Simulation summary

Task: estimate the DFT-r2SCAN result for ordered Zr3In0.5Al0.5 (Pm-3, cubic).
Answer: electric field gradient Vzz at Zr 11.2 ×10²¹ V/m², quadrupole asymmetry parameter for zirconium 0.07, abs(CQ) for Zr 47.7 MHz, Zr NQR frequency ν_NQR (highest line) 14.3 MHz, electric field gradient Vzz at In 0.00 ×10²¹ V/m² and electric field gradient Vzz at Al 0.00 ×10²¹ V/m²

Task: estimate the DFT-HSE06 result for Nb on Zr's site next to a vacancy of O in monoclinic ZrO2 (P21/c).
Answer: binding energy Eb (Nb_Zr^{•} + V_O^{••} ⇌ (Nb_Zr-V_O)^{•••}, > 0 is attractive) -0.22 eV, binding energy Eb (Nb_Zr^{•} + V_O^{•} ⇌ (Nb_Zr-V_O)^{••}, > 0 is attractive) 0.33 eV, binding energy Eb (Nb_Zr^{×} + V_O^{•} ⇌ (Nb_Zr-V_O)^{•}, > 0 is attractive) 0.42 eV, binding energy Eb (Nb_Zr^{×} + V_O^{×} ⇌ (Nb_Zr-V_O)^{×}, > 0 is attractive) 0.56 eV, binding energy Eb (Nb_Zr′ + V_O^{×} ⇌ (Nb_Zr-V_O)′, > 0 is attractive) 0.46 eV and binding energy Eb (Nb_Zr′ + V_O′ ⇌ (Nb_Zr-V_O)′′, > 0 is attractive) 0.29 eV

Q: What does DFT-HSE06 give for C10H16N10S2Zn (C2/c, monoclinic)?
A: The calculated E_gap is 5.7 eV.

Q: What does DFT-PBEsol give for AgAsS (Pnma)?
A: The formation energy from the elements is -0.1 eV atom⁻¹.

Task: estimate the r²SCAN with HSE06 band edges result for a barium vacancy in BaSiP2O8 (C2/m, monoclinic).
Answer: (-1/-2) defect level above the top of the valence band 1.88 eV and (-1/-2) defect level below the bottom of the conduction band 5.52 eV

Task: estimate the DFT-PBEsol result for Au2Ni4MnMgN2 (I4/mmm, tetragonal) (remark: not the ground state).
Answer: volume per atom 11 Å³/atom

Task: estimate the r²SCAN+U and HSE06 result for MoYSr2O6 (C2/m, monoclinic).
Answer: ion-clamped dielectric constant 4.34, ε_ion 29.2, refractive index 2.08, birefringence δ 0.011, below-bandgap Fresnel reflectance 0.123 and αel 17.6 Å³ per formula unit

Task: estimate the DFT-r2SCAN result for Co4NiAgS8 (F-43m, cubic).
Answer: shear elastic modulus 38.2 GPa, modulus of elasticity in tension 103 GPa, Poisson's coefficient ν 0.34, ρ_calc 5.02 g/cm³, K 107 GPa and universal anisotropy index A^U 0.19

Q: What does DFT-r2SCAN give for RhLiO2 (Fd-3m, cubic)?
A: The formation energy from the elements is -1.4 eV atom⁻¹.

Task: estimate the optB88-vdW result for Ag8Sc (110) (I4/mmm, tetragonal) (12.2-Å-thick slab) (remark: doubtful: it includes the strain energy of another functional's geometry).
Answer: surface energy σ 0.9 J/m²

Q: What does r²SCAN+rVV10 give for LaAs2 (P21/c)?
A: The La rms displacement from equilibrium along a, ⟨u_a²⟩^(1/2), at 298 K is 0.079 Å, the u_rms(La) along b at 298 K is 0.082 Å, the rms thermal displacement of La atoms parallel to c at 298 K is 0.080 Å, the As rms displacement from equilibrium along a, ⟨u_a²⟩^(1/2), at 298 K is 0.090 Å, the u_rms(As) along b at 298 K is 0.088 Å and the rms thermal displacement of As atoms parallel to c at 298 K is 0.087 Å.

Q: What does DFT-HSE06 give for Al3Ba3P5 (10-11) (R-3c, rhombohedral) (Al-terminated, with Al and P beneath, from the bulk band edges)?
A: The conduction band minimum below the vacuum level is 2.9 eV.

Q: What does r²SCAN+U give for Ti7MnSr7BaO24 (R3m, rhombohedral)?
A: The C11 is 343 GPa, the C12 is 103 GPa, the C13 is 87.4 GPa, the C33 is 323 GPa, the C44 is 102 GPa and the C14 is -11.6 GPa.

Q: What does optPBE-vdW give for a neutral lanthanum vacancy in Sn3La3Ca2 (P6_3/mcm, hexagonal) (32 atoms per supercell, pure elements as reference) (remark: doubtful: it includes the strain energy of another functional's geometry)?
A: The formation energy is 2.4 eV.

Task: estimate the MACE-MPA-0 (machine-learned potential) result for Al4Cu4Mo3V (I4mm, tetragonal).
Answer: volume per atom 14 Å³/atom

Task: estimate the r²SCAN+rVV10 result for HfYSr2As4 (P2/m, monoclinic).
Answer: Y 4d electron count per atom (filled states) 2.0, Hf 5d electron count per atom (filled states) 2.7, As 4s electron count per atom (filled states) 1.6, occupied As 4s band center relative to the Fermi level -9.73 eV, As 4p electron count per atom (filled states) 4.2 and occupied As 4p band center relative to the Fermi level -1.61 eV